1. Sr3AlO4F (I4/mcm): diffusion Monte Carlo on cohesion (with LDA's fixed nodes) DMC cohesive energy 5.64 eV/atom
2. Rb6Ba2CaI12 (R-3): diffusion Monte Carlo on cohesion (with LDA's fixed nodes) DMC cohesive energy 3.14 eV/atom